Computed values

At the r²SCAN level, rock-salt LuTe shows a unit cell volume of 218.1 Å³ and a number of formula units Z of 4. According to LDA, Zr₃Ga (Pm3̄n) has a cell volume V (8 atoms) of 155.7 Å³ and a volume per atom of 19.46 Å³. At the HSE03 level, Hf2Nb2CN3 (P-3m1) shows a volume of the conventional unit cell (8 atoms) of 89.74 Å³. According to r²SCAN, CaAlBr₆ (Fm3̄m) has a unit cell volume (Z = 4) of 1216 Å³. According to r2SCANh, Ti8Si16O47Se (P1) has a unit cell volume of 847.4 Å³, a number of atoms in the cell of 72 and a volume per atom of 11.77 Å³. According to HSE06, Zn₄Be₂As₃N₉ (P2₁) has a conventional cell volume of 375.8 Å³ and a number of formula units Z of 2. At the PET-MAD-S 1.6 (machine-learned potential) level, In₄Ga₃P₇ (R3m) shows a unit cell volume (hexagonal axes) of 980.6 Å³ and a number of atoms in the cell of 42. At the LDA level, BaPdLiGa (R3m) shows a unit-cell volume (hexagonal axes) of 273.2 Å³, a number of atoms in the cell of 12 and a volume per atom of 22.77 Å³. According to PET-OMat-S (machine-learned potential), Zn₂Cd₃SSe₂Te₂ (Cm) has a unit cell volume of 573.6 Å³ and a number of formula units Z of 2. According to r²SCAN, EuB₂OF₆ (P1) has a volume of the unit cell of 111.8 Å³, a number of atoms in the cell of 10 and a volume per atom of 11.18 Å³. At the BEEF-vdW level, Si6CSn2Ge3 (C2) shows a volume of the conventional unit cell of 511.9 Å³ and a number of atoms in the cell of 24. According to AM05, ZrCo₂Sb (P6₃/mmc) has a cell volume (Z = 2) of 121.2 Å³.